Formula  Symmetry  Case  Theory  Remark  Result
AgZn2GaSe4  I-42m  (101) slab, terminated by a half-occupied layer of Ag over Se  DFT (r2SCAN)  -  surface energy 0.46 J/m2
La2MgPd4Sn3  P-4m2  -  DFT (r2SCAN)  -  unscreened plasma energy of free electrons 3.70 eV; least unscreened plasma energy over polarisations 3.00 eV; lowest plasmon 11.51 eV; plasmonic quality −ε1/ε2 at 633 nm 0.19; sunlight absorbed by an opaque piece 42 %; daylight through a 10 nm film 38 %
Bi2MnGaO6  P1  -  r2SCAN+U and HSE06  signs depend on the cell's orientation  piezoelectric strain coefficient (d11) 5.5 pC/N; piezoelectric strain coefficient (d12) 9.1 pC/N; piezoelectric strain coefficient (d13) 0.6 pC/N; piezoelectric strain coefficient (d14) 17.6 pC/N; piezoelectric strain coefficient (d15) 0.6 pC/N; piezoelectric strain coefficient (d16) -53.9 pC/N
Pm-3m VIr3(110) on Pm-3n Cr3Si(110)  -  -  r2SCAN+rVV10  -  work of separation 7.07 J/m²; shortest distance across 2.41 Å; contact potential 0.718 eV
Ta9VO25  I-4  (211) slab, terminated by O over O and Ta and, on the other side, terminated by O over TaO2, TaO2, O and TaO2  DFT (r2SCAN)  -  mean surface energy 1.38 J/m²; mean tensile surface stress averaged over directions 0.6 N/m
AlP  P42/mnm  -  GFN1-xTB (tight binding)  -  volume 22.5 Å³/atom
ZrMo2O8  C2/c  at 600 K  DFT (r2SCAN)  -  lattice thermal conductivity within one 100 nm grain (a) 1.5 W/(m K); lattice thermal conductivity within one 100 nm grain (b) 1.3 W/(m K); lattice thermal conductivity within one 100 nm grain (c) 1.5 W/(m K)
Sr2BiInO6  P2_1/c  at 300 K  DFT (r2SCAN)  -  median free path (heat carriers) 30 nm; median speed (heat carriers) 2.8 km/s; median lifetime (heat carriers) 11 ps
Co4GaGe3  R3  -  DFT (r2SCAN)  -  states at the Fermi level per eV per atom of its element (Co 3d) 0.21; states at the Fermi level per eV per atom of its element (Ga 4s) 0.031; states at the Fermi level per eV per atom of its element (Ga 4p) 0.10; states at the Fermi level per eV per atom of its element (Ge 4s) 0.035; states at the Fermi level per eV per atom of its element (Ge 4p) 0.13
MgMnPt2  I4/mmm  -  DFT (r2SCAN)  -  resistivity times mean free path along worst axis 24.9 ×10⁻¹⁶ Ω m²
Er2HfS5  Pnma  -  DFT (r2SCAN)  -  strongest infrared line 202 cm-1; strongest infrared line's intensity 964 km/mol; total infrared intensity 3775 km/mol; highest polar longitudinal frequency 374 cm-1
Mo4ReS9Te  Cm  -2.4% biaxial strain in the (001) plane  rVV10  -  lattice constant a 17.73 Å; lattice constant b 3.199 Å; lattice constant c 10.10 Å; density 5.737 g/cm³; mean distance to the nearest neighbour 2.445 Å; shortest distance from Re to its first shell of neighbours 2.414 Å
Cr2IrB2  Cmcm  -  DFT (r2SCAN)  -  mean Bader basin volume (Cr) 8.8 Å³; mean Bader basin volume (Ir) 17.0 Å³; mean Bader basin volume (B) 7.5 Å³
MgCd2Zn2O5  I-4m2  -  hybrid DFT (HSE06)  -  computed widest gap near the Fermi level 1.949 eV; computed gap between filled and empty levels 1.949 eV
La9Ru4In5  I4/mmm  -  DFT (r2SCAN)  -  mean interband ε2 from 800 to 2500 nm 29
SrFe2(SO3)4  P2/m  at 300 K  r2SCAN+U  -  median free path (heat carriers) 25 nm; median speed (heat carriers) 3.0 km/s; median lifetime (heat carriers) 7.9 ps